Computed values

We ran PBE0 on the Be–C complex (Be_B–C_B) in cubic BN and found that its binding energy (positive if they attract) (Be_B(-1) + C_B(+1) → Be_B–C_B(0)) is 0.82 eV and its binding energy (positive if they attract) (Be_B(-1) + C_B(-1) → Be_B–C_B(-2)) is -0.20 eV.
We ran r2SCAN meta-GGA on CuGaSn (F-43m) and found that its bulk modulus is 81 GPa.
When ordered In0.25Al0.75As0.25Sb0.75 (R3m) is calculated with DFT (PBEsol), the hole mass (harmonic mean over directions) is 0.117 m_e.
When TlBS2 (R-3m) is calculated with HSE06 hybrid DFT, the calculated least direct gap is 2.61 eV.
When C12H12Cl2N4O4Pd (Cc) is calculated with r2SCAN+rVV10, the nearest neighbours (N–H) is 1.02 Å, the nearest neighbours (C–H) is 1.08 Å, the nearest neighbours (O–N) is 1.23 Å, the nearest neighbours (C–C) is 1.38 Å, the nearest neighbours (Pd–N) is 2.07 Å and the nearest neighbours (H–Cl) is 2.20 Å.
We ran DFT (PBEsol) on HfZrCrMo3 (R3m) and found that its density of states within about 0.2 eV of the Fermi level is 0.580 states/eV per atom.
When the (001) surface of LaIrO3 (Pnma) (ending in 2 O over O, from the bulk band edges) is calculated with r2SCAN meta-GGA, the surface electron affinity is 3.33 eV.
We ran r2SCAN+rVV10 on the MgTe(11-20)/ferroelectric orthorhombic HfO2(110) interface, fit 2 and found that its work of separation is 0.997 J/m², its shortest distance across is 1.95 Å and its interface dipole is 2.35 eV.
We ran r2SCAN meta-GGA on Ta at the Ti position (Ta_Ti) in Ti6Ir7Al16 (Fm-3m) (1/6 substitution) and found that its lattice constant a is 12.08 Å, its mean distance from the doped site to its 16 nearest neighbours is 3.012 Å and its change in volume per atom is -0.029 %.
When the (010) surface of Mn2Ag2AlS6 (C2/m) (10.1 Å film) is calculated with HSEsol, the largest spin moment on one atom is 3.681 μB.
When half-Heusler HfCoSb (F-43m) is calculated with OFR2, the bulk modulus is 157 GPa.
When K3Bi(10-10) covered by AlInP2(100) [zincblende (110)] is calculated with r2SCAN+rVV10 with HSE06 band edges, the valence offset (film less substrate) is -0.736 eV and the conduction offset (film less substrate) is 1.28 eV.